| Formula | Space group | Case | Theory | Remark | Result |
|---|---|---|---|---|---|
| Li$_{7}$TaO$_{6}$ | R3, no. 146 | electrons in the conduction band | HSE06 with spin–orbit coupling | - | thermopower at 300 K for a doping level of 1e+18 cm⁻³ -800 uV/K; thermopower at 300 K for a doping level of 1e+19 cm⁻³ -602 uV/K; thermopower at 300 K for a doping level of 1e+20 cm⁻³ -403 uV/K; thermopower at 300 K for a doping level of 1e+21 cm⁻³ -204 uV/K |
| Y$_{3}$In$_{3}$HfSe$_{8}$ | R$\bar{3}$m, no. 166 | holes | r2SCAN with spin–orbit coupling | The undoped crystal's own electrons and holes change the coefficient by 10 μV/K or more up to 10¹⁸ per cm³ at 600 K and up to 10¹⁹ at 900 K, and the second set's often at heavier doping and lower temperature too. Those values hang on the gap, and on giving electrons and holes the same relaxation time. r2SCAN usually makes a gap too narrow. HSE06 gives these bands a gap of 0.60 eV | thermopower at 300 K for a doping level of 1e+18 cm⁻³ 329 uV/K; thermopower at 300 K for a doping level of 1e+19 cm⁻³ 149 uV/K; thermopower at 300 K for a doping level of 1e+20 cm⁻³ 42 uV/K |
| ordered Mg$_{0.25}$Zn$_{0.75}$Se | I$\bar{4}$2m, no. 121 | holes | HSE06 with spin–orbit coupling | - | thermopower at 300 K for a doping level of 1e+18 cm⁻³ 519 uV/K; thermopower at 300 K for a doping level of 1e+19 cm⁻³ 323 uV/K; thermopower at 300 K for a doping level of 1e+20 cm⁻³ 146 uV/K; thermopower at 300 K for a doping level of 1e+21 cm⁻³ 48 uV/K |
| SrHf(AsO$_{4}$)$_{2}$ | C2/m, no. 12 | holes | r2SCAN with spin–orbit coupling | - | thermopower at 300 K for a doping level of 1e+18 cm⁻³ 743 uV/K; thermopower at 300 K for a doping level of 1e+19 cm⁻³ 545 uV/K; thermopower at 300 K for a doping level of 1e+20 cm⁻³ 347 uV/K; thermopower at 300 K for a doping level of 1e+21 cm⁻³ 156 uV/K |
| Zr$_{2}$TiPd$_{4}$Sb$_{4}$ | I$\bar{4}$2m, no. 121 | holes | r2SCAN with spin–orbit coupling | The undoped crystal's own electrons and holes change the coefficient by 10 μV/K or more up to 10¹⁸ per cm³ at 600 K and up to 10¹⁹ at 900 K, and the second set's often at heavier doping and lower temperature too. Those values hang on the gap, and on giving electrons and holes the same relaxation time. HSE06 gives these bands a gap of 0.79 eV | thermopower at 300 K for a doping level of 1e+18 cm⁻³ 539 uV/K; thermopower at 300 K for a doping level of 1e+19 cm⁻³ 341 uV/K; thermopower at 300 K for a doping level of 1e+20 cm⁻³ 149 uV/K; thermopower at 300 K for a doping level of 1e+21 cm⁻³ 59 uV/K |
| YScW$_{2}$N$_{6}$ | C2/c, no. 15 | electrons in the conduction band | HSE06 with spin–orbit coupling | - | thermopower at 300 K for a doping level of 1e+18 cm⁻³ -583 uV/K; thermopower at 300 K for a doping level of 1e+19 cm⁻³ -385 uV/K; thermopower at 300 K for a doping level of 1e+20 cm⁻³ -194 uV/K; thermopower at 300 K for a doping level of 1e+21 cm⁻³ -57 uV/K |
| BaSeF$_{6}$ | R$\bar{3}$m, no. 166 | electrons in the conduction band | HSE06 with spin–orbit coupling | - | thermopower at 300 K for a doping level of 1e+18 cm⁻³ -698 uV/K; thermopower at 300 K for a doping level of 1e+19 cm⁻³ -500 uV/K; thermopower at 300 K for a doping level of 1e+20 cm⁻³ -306 uV/K; thermopower at 300 K for a doping level of 1e+21 cm⁻³ -131 uV/K |
| LiMoS$_{2}$ | P$\bar{1}$, no. 2 | electrons in the conduction band | r2SCAN with spin–orbit coupling | The undoped crystal's own electrons and holes change the coefficient by 10 μV/K or more up to 10¹⁸ per cm³ at 900 K, and the second set's often at heavier doping and lower temperature too. Those values hang on the gap, and on giving electrons and holes the same relaxation time. r2SCAN usually makes a gap too narrow. HSE06 gives these bands a gap of 1.59 eV | thermopower at 300 K for a doping level of 1e+18 cm⁻³ -638 uV/K; thermopower at 300 K for a doping level of 1e+19 cm⁻³ -441 uV/K; thermopower at 300 K for a doping level of 1e+20 cm⁻³ -248 uV/K; thermopower at 300 K for a doping level of 1e+21 cm⁻³ -90 uV/K |
| YMgIn | P$\bar{6}$2m, no. 189 | electrons in the conduction band | r2SCAN with spin–orbit coupling | The undoped crystal's own electrons and holes change the coefficient by 10 μV/K or more up to 10²¹ per cm³ at 300 K, up to 10²¹ at 600 K and up to 10²¹ at 900 K, and the second set's often at heavier doping and lower temperature too. Those values hang on the overlap, and on giving electrons and holes the same relaxation time. r2SCAN can close a real gap. HSE06 gives these bands no gap | thermopower at 300 K for a doping level of 1e+18 cm⁻³ -14 uV/K; thermopower at 300 K for a doping level of 1e+19 cm⁻³ -14 uV/K; thermopower at 300 K for a doping level of 1e+20 cm⁻³ -14 uV/K; thermopower at 300 K for a doping level of 1e+21 cm⁻³ -18 uV/K |
| Ti$_{3}$Sn$_{7}$O$_{20}$ | Cmmm, no. 65 | electrons in the conduction band | HSE06 with spin–orbit coupling | - | thermopower at 300 K for a doping level of 1e+18 cm⁻³ -553 uV/K; thermopower at 300 K for a doping level of 1e+19 cm⁻³ -357 uV/K; thermopower at 300 K for a doping level of 1e+20 cm⁻³ -178 uV/K; thermopower at 300 K for a doping level of 1e+21 cm⁻³ -63 uV/K |
| alpha-CdCrO$_{4}$ | - | electrons in the conduction band | r2SCAN with spin–orbit coupling | - | thermopower at 300 K for a doping level of 1e+18 cm⁻³ -654 uV/K; thermopower at 300 K for a doping level of 1e+19 cm⁻³ -456 uV/K; thermopower at 300 K for a doping level of 1e+20 cm⁻³ -263 uV/K; thermopower at 300 K for a doping level of 1e+21 cm⁻³ -110 uV/K |
| C$_{6}$H$_{6}$CaCl$_{2}$N$_{2}$O | Pc, no. 7 | holes | r2SCAN with spin–orbit coupling | The holes are so heavy that they may hop rather than move in bands, which the calculation assumes | thermopower at 300 K for a doping level of 1e+18 cm⁻³ 740 uV/K; thermopower at 300 K for a doping level of 1e+19 cm⁻³ 541 uV/K; thermopower at 300 K for a doping level of 1e+20 cm⁻³ 343 uV/K; thermopower at 300 K for a doping level of 1e+21 cm⁻³ 148 uV/K |
| GeO | Pca2$_{1}$, no. 29 | holes | r2SCAN with spin–orbit coupling | - | thermopower at 300 K for a doping level of 1e+18 cm⁻³ 509 uV/K; thermopower at 300 K for a doping level of 1e+19 cm⁻³ 313 uV/K; thermopower at 300 K for a doping level of 1e+20 cm⁻³ 131 uV/K; thermopower at 300 K for a doping level of 1e+21 cm⁻³ 30 uV/K |
| HoBi2O4Cl | P4/mmm | electrons | HSE06 hybrid DFT | - | thermopower at 300 K for a doping level of 1e+18 cm⁻³ -335 uV/K; thermopower at 300 K for a doping level of 1e+19 cm⁻³ -153 uV/K; thermopower at 300 K for a doping level of 1e+20 cm⁻³ -42 uV/K |
| NbCl$_{4}$ | C2/m, no. 12 | holes | r2SCAN with spin–orbit coupling | The undoped crystal's own electrons and holes change the coefficient by 10 μV/K or more up to 10¹⁹ per cm³ at 900 K, and the second set's often at heavier doping and lower temperature too. Those values, of which some even have their sign reversed, hang on the gap, and on giving electrons and holes the same relaxation time. r2SCAN usually makes a gap too narrow. HSE06 gives these bands a gap of 2.02 eV; The holes are so heavy that they may hop rather than move in bands, which the calculation assumes | thermopower at 300 K for a doping level of 1e+18 cm⁻³ 784 uV/K; thermopower at 300 K for a doping level of 1e+19 cm⁻³ 585 uV/K; thermopower at 300 K for a doping level of 1e+20 cm⁻³ 386 uV/K; thermopower at 300 K for a doping level of 1e+21 cm⁻³ 178 uV/K |
| La3Zn2Sb3O14 | R-3m | electrons | HSE06 with spin–orbit coupling | - | thermopower at 300 K for a doping level of 1e+18 cm⁻³ -366 uV/K; thermopower at 300 K for a doping level of 1e+19 cm⁻³ -179 uV/K; thermopower at 300 K for a doping level of 1e+20 cm⁻³ -52 uV/K |